DFT results

Ni1 O4 Ta1 (I41md)
functional: DFT-r2SCAN
unit cell volume (24 atoms): 254.4 Å³
volume per atom: 10.60 Å³

Au2 Ge4 Y3 (C2/m)
functional: DFT-PBEsol
cell volume (Z = 2): 373.0 Å³

Ca3 La1 O4 (R-3m)
functional: DFT-r2SCAN
cell volume V (hexagonal axes, Z = 3): 350.6 Å³

BaPdRhGe2 (I-4m2)
functional: TPSS
unit cell volume (10 atoms): 212.2 Å³

C1 Hf2 N3 V2 (Cmmm)
functional: optPBE-vdW
unit cell volume: 171.3 Å³
number of atoms in the cell: 16
volume per atom: 10.71 Å³

Ag2 S4 Si1 Te1 (P1)
functional: r2SCAN+rVV10
conventional cell volume (Z = 1): 174.0 Å³

Cl8 Pb1 Sn3 (Cm)
functional: DFT-PBEsol
conventional cell volume (Z = 2): 677.9 Å³

Br1 Cl3 Pd1 Tl2 (Amm2)
functional: r2SCAN+rVV10
volume of the conventional unit cell (14 atoms): 426.0 Å³

Fe2NiSi6 (Cmmm)
functional: DFT-r2SCAN
volume of the unit cell (Z = 2): 227.2 Å³

Ni3 Rh4 Sn1 (I4/mmm)
functional: DFT-PBEsol
cell volume V (16 atoms): 209.6 Å³
volume per atom: 13.10 Å³

Al3 Cu1 (P4/mmm)
functional: DFT-PBE
unit cell volume: 60.52 Å³
number of atoms in the cell: 4
volume per atom: 15.13 Å³

Bi1 La1 O2 S1 (P3m1)
functional: DFT-r2SCAN
conventional cell volume (Z = 1): 96.10 Å³

Cd1 Mg1 S1 Se1 (R3m)
functional: DFT-r2SCAN
volume of the unit cell (hexagonal axes): 617.6 Å³
number of formula units Z: 6

Au4 La3 Sr1 (P4/mmm)
functional: DFT-r2SCAN
unit cell volume (Z = 1): 215.8 Å³
volume per atom: 26.97 Å³

Zn4Se3S (P-43m)
functional: DFT-r2SCAN
unit cell volume: 175.4 Å³
number of formula units Z: 1

Hg3 Pb3 Se8 Zn2 (Cmm2)
functional: PET-OMat-S (machine-learned potential)
cell volume (32 atoms): 1031 Å³
volume per atom: 32.21 Å³